Simulation summary

At the DFT (r2SCAN) level, CaIrGa4 in Pmma shows a unit-cell volume of 219.6 Å³ and a number of atoms in the cell of 12.
At the DFT (PBE) level, GaAlNAs in P3m1 shows a unit-cell volume (4 atoms) of 68.46 Å³.
According to PET-OMAD-S (machine-learned potential), CuSnBi in F-43m has a unit-cell volume of 284.9 Å³ and a number of formula units Z of 4.
At the vdW-DF-cx level, LiFeS2 in P-3m1 shows a unit-cell volume (Z = 1) of 56.73 Å³ and a volume per atom of 14.18 Å³.
At the hybrid DFT (HSE06) level, CaTa2O6 in P-31m shows a unit-cell volume of 120.5 Å³, a number of formula units Z of 1 and a volume per atom of 13.39 Å³.
At the r²SCAN+rVV10 level, Rb3Ce2PaSe6 in C2/m shows a unit-cell volume (Z = 2) of 780.2 Å³ and a volume per atom of 32.51 Å³.
According to PET-OMat-S (machine-learned potential), CdTe (cadmium telluride) in Cm has a unit-cell volume (12 atoms) of 436.5 Å³.
According to PET-OMat-S (machine-learned potential), Mn2Ir3Ge in P63/mmc (remark: not the ground state) has a unit-cell volume of 187.5 Å³ and a number of atoms in the cell of 12.
At the DFT (r2SCAN) level, Au5InF8 in I-4m2 shows a unit-cell volume (28 atoms) of 409.9 Å³.
At the DFT (PBEsol) level, Ba2BiSbO6 in C2/m shows a unit-cell volume (Z = 2) of 311.0 Å³.
According to DFT (r2SCAN), V2WTa in Fm-3m has a unit-cell volume (Z = 4) of 242.4 Å³.
At the PET-MAD-S 1.6 (machine-learned potential) level, Sc4InN5 in C2/m shows a unit-cell volume of 231.2 Å³ and a number of formula units Z of 2.
At the DFT (PBE) level, Ca(HF2)2 (calcium hydrogen difluoride) in Fddd shows a unit-cell volume of 623.8 Å³ and a number of formula units Z of 8.
At the r²SCAN+rVV10 level, CsLiMnTe2 in I-4m2 shows a unit-cell volume (Z = 2) of 317.6 Å³.
At the DFT (r2SCAN) level, LiRa2ReO6 in Fm-3m shows a unit-cell volume (40 atoms) of 569.6 Å³.
According to DFT (r2SCAN), La6C2SnSb in Fm-3m has a unit-cell volume of 1128 Å³, a number of formula units Z of 4 and a volume per atom of 28.19 Å³.
According to r²SCAN+rVV10, Fr6Te2BrCl in P4mm has a unit-cell volume of 521.4 Å³ and a number of atoms in the cell of 10.
At the HSE06+D3 level, tetragonal yttrium lithium fluoride shows a unit-cell volume of 280.3 Å³ and a number of atoms in the cell of 24.
At the SevenNet-0 (machine-learned potential) level, Li2CO3 (lithium carbonate) in C2/m shows a unit-cell volume of 227.1 Å³, a number of formula units Z of 4 and a volume per atom of 9.461 Å³.
At the vdW-DF-cx level, YAlO3 (yttrium orthoaluminate) in I4/mcm shows a unit-cell volume of 202.8 Å³ and a number of atoms in the cell of 20.
According to HISS, WS3 (tungsten trisulfide) in P4/ncc has a unit-cell volume (Z = 4) of 405.8 Å³.
At the hybrid DFT (HSE06) level, YCuS2 in P3m1 shows a unit-cell volume of 82.31 Å³ and a number of formula units Z of 1.
At the DFT (PBEsol) level, Mg2CdZnS4 in Pm shows a unit-cell volume of 177.9 Å³, a number of formula units Z of 1 and a volume per atom of 22.24 Å³.
According to DFT (r2SCAN), Ni4GeSi7 in P-43m has a unit-cell volume of 159.4 Å³ and a number of formula units Z of 1.
At the N12 level, Mo2Al in Fmmm shows a unit-cell volume of 181.1 Å³ and a number of formula units Z of 4.
According to DFT (PBEsol), Ba2ZrGeO6 in P4/mmm has a unit-cell volume of 133.2 Å³ and a number of atoms in the cell of 10.
At the r²SCAN+rVV10 level, Sb11S18 in P1 shows a unit-cell volume of 736.0 Å³ and a number of atoms in the cell of 29.
According to r²SCAN+D3(BJ), TiWS3Se in P3m1 has a unit-cell volume (Z = 2) of 229.6 Å³.
At the hybrid DFT (HSE06) level, K3Sc3TeSe5 in Cm shows a unit-cell volume of 653.5 Å³ and a number of formula units Z of 2.
At the SevenNet-0 (machine-learned potential) level, Ba2Cu3AgO4 in C2/m shows a unit-cell volume of 354.6 Å³ and a number of formula units Z of 2.
At the DFT (r2SCAN) level, TiWTc2 in F-43m shows a unit-cell volume of 238.6 Å³, a number of atoms in the cell of 16 and a volume per atom of 14.91 Å³.
According to GFN1-xTB (tight binding), Nb8V in C2/m has a unit-cell volume (18 atoms) of 321.0 Å³.